Simulation summary

Task: estimate the r²SCAN+DMFT at 600 K result for potassium barium niobium oxide (K5BaNb6O18) (P-3m1) (double counting: following, bands: r2scan, kelvin: 600).
Answer: relative DMFT spectral weight of the magnetic ions at the poorer gap edge (taken as 0 for no gap or a gap set by a wide band) 0.00 %

Task: estimate the PBEsol+DMFT at 600 K with a fixed double counting result for manganese boride (Mn3B) (P42/n) (double counting: fixed, bands: pbesol, kelvin: 600).
Answer: relative DMFT spectral weight of the magnetic ions at the poorer gap edge (taken as 0 for no gap or a gap set by a wide band) 0.00 %

Q: What does PBEsol+DMFT at 600 K with a fixed double counting give for intermetallic Fe7Al8 (Cmmm) (double counting: fixed, bands: pbesol, kelvin: 600)?
A: The relative DMFT spectral weight of the magnetic ions at the poorer gap edge (taken as 0 for no gap or a gap set by a wide band) is 0.00 %.

Task: estimate the PBEsol+DMFT at 600 K with a fixed double counting result for intermetallic TaMoMn4 (P63mc) (double counting: fixed, bands: pbesol, kelvin: 600).
Answer: relative DMFT spectral weight of the magnetic ions at the poorer gap edge (taken as 0 for no gap or a gap set by a wide band) 0.00 %

Q: What does r²SCAN+DMFT at 600 K give for lanthanum copper molybdenum oxide (La4Cu3MoO12) (P21/m)?
A: The relative DMFT spectral weight of the magnetic ions at the poorer gap edge (taken as 0 for no gap or a gap set by a wide band) is 12 %.

Q: What does r²SCAN+DMFT at 600 K with a fixed double counting give for manganese zinc arsenide (MnZn2As2) (P-3m1) (double counting: fixed, bands: r2scan, kelvin: 600)?
A: The relative DMFT spectral weight of the magnetic ions at the poorer gap edge (taken as 0 for no gap or a gap set by a wide band) is 20 % and the mean long-time local moment on manganese in dynamical mean-field theory is 4.42 Bohr magnetons.

Q: What does r²SCAN+DMFT at 600 K with a fixed double counting give for iron aluminum silicide (Fe4AlSi3) (R3) (double counting: fixed, bands: r2scan, kelvin: 600)?
A: The relative DMFT spectral weight of the magnetic ions at the poorer gap edge (taken as 0 for no gap or a gap set by a wide band) is 0.00 %.

Task: estimate the r²SCAN+DMFT at 600 K with a fixed double counting result for intermetallic TiMnPt2 (I4/mmm) (double counting: fixed, bands: r2scan, kelvin: 600).
Answer: relative DMFT spectral weight of the magnetic ions at the poorer gap edge (taken as 0 for no gap or a gap set by a wide band) 0.00 % and mean long-time local moment on manganese in dynamical mean-field theory 3.34 Bohr magnetons